HSE06 hybrid DFT gives 3C-GaP a θD of 452 K. When it is measured, the Debye temperature is 446 K (300 K).